DFT results

With DFT (r2SCAN), we obtain for Mg2Zr3PdPt2Al (space group Amm2) a NN Pd–Al separation of 2.50 Å, a NN Mg–Pd separation of 2.63 Å, a NN Pt–Al separation of 2.72 Å and a NN Zr–Pt separation of 2.82 Å.

With PBEsol+DMFT, we obtain for Ni2PdSi2 (space group P4/mbm) a largest local d moment surviving at long times in the paramagnet of 0.000 Bohr magnetons, an instantaneous d-shell moment (maximum over sites) of 0.941 Bohr magnetons and a quasiparticle mass enhancement of 1.079.